Calculated properties

crystal  space group  theory  volume of the unit cell [Å³]  number of atoms in the cell  volume per atom [Å³]
ZrCsBr3  P-6m2, #187  r2SCAN+rVV10  324.7  10  32.47